Simulation summary

| Formula | Symmetry | Case | Theory | {010} Wulff area fraction [%] |
|---|---|---|---|---|
| orthorhombic ZnHf₂N | Cmcm | face: (0 1 0) | r2SCAN meta-GGA | 15 |